Simulation summary

| compound | space group | method | remark | result | experimental value |
|---|---|---|---|---|---|
| melt-quenched amorphous Se$_{0.93}$As$_{0.07}$ | - | r2SCAN+rVV10 | a learned potential made the glass | mass density 4.19 g/cm^3 | - |
| WMo$_{2}$O$_{6}$ | P4$_{2}$/mnm, No. 136 | DFT-r2SCAN | - | ρ 7.83 g/cm^3; signed distance to the hull of all other phases (positive above) 61 meV per atom; cohesive energy E$_{c}$ 6.08 eV per atom | - |
| a-Fe$_{0.78}$B$_{0.13}$Cr$_{0.09}$ | - | DFT-r2SCAN | a learned potential made the glass | mass density 7.34 g/cm^3 | - |
| Re2SSeTe2 | R3m, #160 | r2SCAN+rVV10 | - | ρ 9.213 g/cm^3; average nearest-neighbor distance ⟨d$_{NN}$⟩ 2.538 angstrom; unit cell dimension a 3.450 angstrom; unit cell dimension c 38.75 angstrom; avg. 1NN shell distance (Re site) 2.534 angstrom | - |
| Sr$_{5}$Rh$_{14}$B$_{10}$ | Fmmm, No. 69 | DFT-r2SCAN | - | ρ 8.26 g/cm^3; signed distance to the hull of all other phases (positive above) -4 meV per atom; cohesive energy E$_{c}$ 5.68 eV per atom; Fermi-level density of states 0.18 per eV per atom | - |
| Sr$_{8}$AuSn$_{7}$O$_{24}$ | P$\bar{1}$, No. 2 | r2SCANh | - | ρ 6.66 g/cm^3; signed distance to the hull of all other phases (positive above) 49 meV per atom | - |
| K2Hg3Ge2Se8 | Aea2 | r2SCAN+rVV10 | - | ρ 5.63 g/cm^3; signed distance to the hull of all other phases (positive above) -16 meV per atom; cohesive energy E$_{c}$ 2.85 eV per atom | K2Hg3Ge2Se8 (orthorhombic): density 5.659 g/cm³ (X-ray density) |
| MgLu$_{2}$S$_{3}$ | P$\bar{3}$m1, No. 164 | DFT-PBEsol | - | ρ 7.074 g/cm^3; average nearest-neighbor distance ⟨d$_{NN}$⟩ 2.593 angstrom; unit cell dimension a 3.709 angstrom; unit cell dimension c 9.267 angstrom; average Lu-site bond length (6 nearest neighbors) 2.662 angstrom | - |
| TaCoNiGa | F$\bar{4}$3m, No. 216 | DFT-r2SCAN | - | ρ 11.7 g/cm^3 | - |
| Ga$_{2}$MoO$_{6}$ | P2/c, No. 13 | DFT-r2SCAN | - | ρ 5.46 g/cm^3; signed distance to the hull of all other phases (positive above) 64 meV per atom; cohesive energy E$_{c}$ 5.17 eV per atom | - |
| YC12 | Fm-3m | DFT-r2SCAN | - | ρ 4.126 g/cm^3; average nearest-neighbor distance ⟨d$_{NN}$⟩ 1.565 angstrom; unit cell dimension a 7.212 angstrom; average C-site bond length (5 nearest neighbors) 1.745 angstrom | - |
| amorphous Sn14Si19Te67 (at.%) | - | r2SCAN+rVV10 | a learned potential made the glass | mass density 5.045 g/cm^3; elastic modulus 18.408 GPa; ⟨CN⟩ 2.710; mean bond length ⟨d⟩ 2.721 angstrom; formation energy relative to the pure elements -0.026 eV per atom | - |
| Ba$_{3}$SrCu$_{2}$Se$_{4}$ | P2$_{1}$/m, No. 11 | DFT-r2SCAN | - | ρ 5.10 g/cm^3; signed distance to the hull of all other phases (positive above) 63 meV per atom; cohesive energy E$_{c}$ 4.43 eV per atom; Fermi-level density of states 0.06 per eV per atom | - |
| Cu$_{2}$Te$_{3}$ | C2/m, No. 12 | r2SCAN+rVV10 | - | ρ 7.39 g/cm^3 | - |
| Ti8MnPd3In4 | P4/mmm | DFT-r2SCAN | - | ρ 7.23 g/cm^3; signed distance to the hull of all other phases (positive above) 85 meV per atom; cohesive energy E$_{c}$ 4.21 eV per atom; Fermi-level density of states 0.63 per eV per atom | - |
| Pb$_{4}$ZnS$_{5}$ | I4, No. 79 | DFT-HSE06 | - | ρ 6.997 g/cm^3; average nearest-neighbor distance ⟨d$_{NN}$⟩ 2.624 angstrom; unit cell dimension a 9.148 angstrom; unit cell dimension c 5.981 angstrom; average Zn-site bond length (5 nearest neighbors) 2.543 angstrom | - |
| T2-phase Nb$_{5}$GeB$_{2}$ | - | DFT-r2SCAN | - | ρ 8.04 g/cm^3; signed distance to the hull of all other phases (positive above) -37 meV per atom; cohesive energy E$_{c}$ 6.73 eV per atom; Fermi-level density of states 0.37 per eV per atom | - |
| B2 CeHg | - | DFT-r2SCAN | - | ρ 9.87 g/cm^3 | - |
| BiVTeO6 | P21212 | DFT-r2SCAN | - | ρ 5.57 g/cm^3; signed distance to the hull of all other phases (positive above) 118 meV per atom; cohesive energy E$_{c}$ 4.56 eV per atom | - |
| K6O2Te | P-31m | DFT-HSE06 | - | ρ 2.094 g/cm^3; average nearest-neighbor distance ⟨d$_{NN}$⟩ 2.707 angstrom; unit cell dimension a 7.037 angstrom; unit cell dimension c 7.290 angstrom; average Te-site bond length (6 nearest neighbors) 3.540 angstrom | - |
| a-Co$_{0.79}$B$_{0.21}$ | - | DFT-r2SCAN | a learned potential made the glass | mass density 8.36 g/cm^3 | - |
| melt-quenched amorphous silicon calcium aluminum oxynitride (Ca/(Si+Ca+Al) = 0.27, Al/(Si+Ca+Al) = 0.2, N/(N+O) = 0.23) | - | r2SCAN+rVV10 | a learned potential made the glass | mass density 2.847 g/cm^3; elastic modulus 103.245 GPa; mean cation coordination number 4.622; mean bond length ⟨d⟩ 1.964 angstrom; formation energy relative to the pure elements -2.695 eV per atom | - |
| Al$_{3}$Se$_{2}$S | Immm, No. 71 | DFT-r2SCAN | - | ρ 3.914 g/cm^3; average nearest-neighbor distance ⟨d$_{NN}$⟩ 2.624 angstrom; unit cell dimension a 3.789 angstrom; lattice constant b 5.357 angstrom; unit cell dimension c 11.33 angstrom; average Al-site bond length (6 nearest neighbors) 2.677 angstrom | - |
| melt-quenched amorphous Te$_{0.69}$Se$_{0.18}$Ga$_{0.13}$ | - | r2SCAN+rVV10 | a learned potential made the glass | mass density 5.47 g/cm^3 | - |